DFT results

| formula | symmetry | method | remark | result |
|---|---|---|---|---|
| CdLi<sub>2</sub>SnTe<sub>4</sub> | I-4, tetragonal | PBEsol+D3 | - | unit-cell volume 497.6 Å³; number of atoms in the cell 16 |
| AsCoCuO<sub>5</sub> | P-1, triclinic | r²SCAN+U+rVV10 | - | unit-cell volume 341.8 Å³; number of formula units Z 4 |
| GaS<sub>2</sub>Sb | P2/c, monoclinic | DFT (LDA) | - | volume of the unit cell (8 atoms) 168.5 Å³ |
| AgAlCuNi | Pmmm, orthorhombic | EAM (force field) | doubtful: it relaxed to a cell whose proportions differ from the given one's by over 8% | unit cell volume 58.28 Å³; number of formula units Z 1 |